Simulation summary

We ran GW (G0W0 from HSE06) on monoclinic Ag₄C₄N₄Te₃S [Pm, #6] (+1.5% isotropic strain within the (001) plane) (remark: doubtful) and found that its optical extinction coefficient at a wavelength of 589 nm is 0.000.
We ran TASK on Hg2ZnSeTe2 [P3m1] (at 4 GPa) (remark: doubtful) and found that its optical extinction coefficient at a wavelength of 589 nm is 0.594.